CoCrAs2 [Pmn2_1] by r2SCAN+rVV10 => net magnetic moment 3.38 μB/formula unit